Calculated properties

r2SCAN shifted to the HSE06 gap run on Li2TaSbO6 (R3) finished: refractive index perpendicular to the c axis at 589 nm = 2.02, real part of the refractive index for E ∥ c at 589 nm = 2.04
r2SCAN+rVV10 shifted to the HSE06 gap run on C26H24CdF2N8O10 (P-1) finished: n(589 nm) at 24° from the a axis = 1.53, refractive index at 589 nm nearly normal to the ac plane = 1.87, refractive index at 589 nm at 23° to the c axis = 1.94